Simulation summary

According to GGA-PBEsol, cubic BaSrZrSnO6 [F-43m] has a volume of the unit cell of 561.3 Å³, a number of atoms in the cell of 40 and a volume per atom of 14.03 Å³.
At the GGA-PBE level, cubic thallium(I) fluoride [I2_13] shows a volume of the unit cell (Z = 8) of 324.2 Å³.
According to r²SCAN, tetragonal BaPt2In2 [P4/nmm] has a volume of the unit cell of 245.6 Å³ and a number of formula units Z of 2.
According to r²SCAN, trigonal PtAg2CuAl4 [P3m1] has a volume of the unit cell of 126.9 Å³ and a number of formula units Z of 1.
At the r²SCAN level, K2TaSbO6 [Fm-3m] shows a volume of the unit cell of 502.8 Å³ and a number of atoms in the cell of 40.
At the r²SCAN level, orthorhombic InAlGa2SbAs3 [Pmm2] shows a volume of the unit cell (8 atoms) of 205.9 Å³.
According to optPBE-vdW, orthorhombic IrAl5 [Pmmm] has a volume of the unit cell (Z = 1) of 92.45 Å³ and a volume per atom of 15.41 Å³.
At the r2SCAN+rVV10 level, CsHg3Cl7 [C2/m] shows a volume of the unit cell of 609.4 Å³ and a number of atoms in the cell of 22.
According to GGA-PBEsol, tetragonal potassium tetrafluoroargentate(II) [I4/mmm] has a volume of the unit cell (Z = 2) of 243.8 Å³.
According to r2SCAN+rVV10, orthorhombic antimony selenobromide [Pnma] has a volume of the unit cell of 348.4 Å³, a number of formula units Z of 4 and a volume per atom of 29.03 Å³.
According to GFN1-xTB (tight binding), monoclinic SnSi5 [P2_1/m] has a volume of the unit cell (12 atoms) of 280.1 Å³.
At the r²SCAN level, hexagonal Ti5Sb3Se [P6_3/mcm] shows a volume of the unit cell of 331.0 Å³ and a number of formula units Z of 2.
At the HSE level, hexagonal Rh3Al5 [P-6m2] shows a volume of the unit cell (8 atoms) of 117.3 Å³ and a volume per atom of 14.66 Å³.
At the r2SCAN+U+rVV10 level, monoclinic Bi2CoSnO6 [P2_1/c] shows a volume of the unit cell of 528.4 Å³ and a number of atoms in the cell of 40.
According to PET-MAD-S 1.6 (machine-learned potential), LiAuP2 [C2/m] has a volume of the unit cell (8 atoms) of 152.3 Å³ and a volume per atom of 19.04 Å³.
At the OFR2 level, trigonal SrMgPd2Zn2 [P-3m1] shows a volume of the unit cell of 118.4 Å³ and a number of formula units Z of 1.
According to HSE, rhombohedral ScAsO3 [R3m] has a volume of the unit cell (hexagonal axes) of 218.2 Å³ and a number of atoms in the cell of 15.
According to MACE-MPA-0 (machine-learned potential), NbN [Fm-3m] has a volume of the unit cell of 88.15 Å³ and a number of atoms in the cell of 8.
According to GGA-PBEsol, trigonal Ga3Al3N5P [P3m1] has a volume of the unit cell (12 atoms) of 147.5 Å³.
At the r2SCAN+rVV10 level, cubic Zn3Al2Sn3As8 [I-43m] shows a volume of the unit cell of 1567 Å³ and a number of formula units Z of 4.
According to rev-vdW-DF2, HfTiNbSe6 [R3] has a volume of the unit cell (hexagonal axes) of 618.5 Å³ and a number of atoms in the cell of 27.
At the r2SCAN+rVV10 level, rhombohedral InSbSe2 [R3m] shows a volume of the unit cell (hexagonal axes) of 336.1 Å³, a number of atoms in the cell of 12 and a volume per atom of 28.01 Å³.
At the GGA-PBEsol level, Sc3Fe2Au [P4/mmm] shows a volume of the unit cell (6 atoms) of 94.98 Å³.
At the r2SCAN+rVV10 level, GeSiTe3 [P-31m] shows a volume of the unit cell (10 atoms) of 290.0 Å³.
According to r²SCAN, orthorhombic SrPtGe [Pnma] has a volume of the unit cell (Z = 4) of 258.8 Å³.
According to r2SCAN+rVV10, orthorhombic plutonium triiodide [Cmcm] has a volume of the unit cell of 599.2 Å³ and a number of formula units Z of 4.
According to r²SCAN, tetragonal Zr2MoIn [P4/mmm] has a volume of the unit cell of 81.80 Å³ and a number of atoms in the cell of 4.
According to PET-OMat-S (machine-learned potential), tetragonal TaNb5W4Al2 [I4mm] has a volume of the unit cell of 411.5 Å³ and a number of formula units Z of 2.
According to r²SCAN, trigonal KIrS2 [P-3m1] has a volume of the unit cell of 81.34 Å³ and a number of atoms in the cell of 4.
According to rev-vdW-DF2, trigonal GeBi4Te7 [P-3m1] has a volume of the unit cell of 399.4 Å³ and a number of atoms in the cell of 12.
According to GGA-PBEsol, orthorhombic FePdNi [Imm2] has a volume of the unit cell (6 atoms) of 73.44 Å³ and a volume per atom of 12.24 Å³.
At the PET-MAD-S 1.6 (machine-learned potential) level, monoclinic zinc molybdate shows a volume of the unit cell (Z = 2) of 130.5 Å³.